First-principles data

AgAuS3 (P21/c) | r²SCAN | nearest neighbours (S–S): 2.09 Å | nearest neighbours (Au–S): 2.29 Å | nearest neighbours (Ag–S): 2.50 Å
LaNiSi2 (Cmmm) | r²SCAN | nearest neighbours (Ni–Si): 2.33 Å | nearest neighbours (La–Si): 3.13 Å
Ni12Ga3Al (P4/mmm) | r²SCAN | nearest neighbours (Ni–Al): 2.49 Å | nearest neighbours (Ni–Ni): 2.49 Å | nearest neighbours (Ni–Ga): 2.50 Å
GeF$_{3}$ (R-3) | r²SCAN | nearest neighbours (Ge–F): 1.81 Å
Bi$_{5}$LaO$_{9}$ (Cm) | r2SCAN+rVV10 | nearest neighbours (Bi–O): 2.05 Å | nearest neighbours (La–O): 2.47 Å
Y2Co2Ge3 (Cmcm) | r²SCAN | nearest neighbours (Co–Co): 2.39 Å | nearest neighbours (Co–Ge): 2.44 Å | nearest neighbours (Y–Co): 2.88 Å | nearest neighbours (Y–Ge): 2.93 Å
InLiGe$_{2}$O$_{6}$ (C2/c) | r²SCAN | nearest neighbours (Ge–O): 1.72 Å | nearest neighbours (Li–O): 1.99 Å | nearest neighbours (In–O): 2.11 Å
PtRh$_{2}$LaB (P4/mmm) | r²SCAN | nearest neighbours (Pt–B): 2.13 Å | nearest neighbours (Rh–B): 2.16 Å | nearest neighbours (La–Rh): 3.03 Å
Cr$_{2}$Sc$_{2}$Si$_{2}$C (C2/m) | r²SCAN | nearest neighbours (Cr–C): 1.89 Å | nearest neighbours (Si–Si): 2.37 Å | nearest neighbours (Sc–C): 2.40 Å
FeMn$_{5}$ (Cmmm) | r²SCAN | nearest neighbours (Mn–Fe): 2.54 Å | nearest neighbours (Mn–Mn): 2.55 Å
ThSe$_{2}$O$_{6}$ (P2$_{1}$/c) | r²SCAN | nearest neighbours (Se–O): 1.68 Å | nearest neighbours (Th–O): 2.33 Å
Mg5CrRh6 (Immm) | r²SCAN | nearest neighbours (Cr–Rh): 2.60 Å | nearest neighbours (Mg–Rh): 2.64 Å